Compound & Space group & Method & Volume [Å³ per atom] \\
\hline
Cd$_2$Pa$_2$O$_7$ & #227 & r2SCAN+rVV10 & 15.3 \\